{"formula": "Ca₈MgAu₂", "sg": "No. 12", "xc": "r²SCAN", "calculated SOC-corrected band gap [eV]": 0.00}
{"formula": "Sr₂LaPt₄Sn₃", "sg": "No. 115", "xc": "r²SCAN", "calculated SOC-corrected band gap [eV]": 0.00}
{"formula": "CuAuTe₂", "sg": "No. 12", "xc": "HSE06", "calculated SOC-corrected band gap [eV]": 0.00}
{"formula": "ordered SnSe₀.₈S₀.₂", "sg": "No. 12", "xc": "r2SCAN+rVV10", "calculated SOC-corrected band gap [eV]": 0.18}
{"formula": "LuV₀.₂₅As₀.₇₅O₄", "sg": "No. 141", "case": "random-alloy phase", "xc": "HSE06", "calculated SOC-corrected band gap [eV]": 5.23}
{"formula": "TlRhNpS₃", "sg": "No. 11", "xc": "r2SCAN+rVV10", "calculated SOC-corrected band gap [eV]": 0.00}
{"formula": "Sr₃GaBi", "sg": "No. 12", "xc": "r2SCAN+rVV10", "calculated SOC-corrected band gap [eV]": 0.00}
{"formula": "AgBi₂S₄", "sg": "No. 227", "xc": "r2SCAN+rVV10", "calculated SOC-corrected band gap [eV]": 0.00}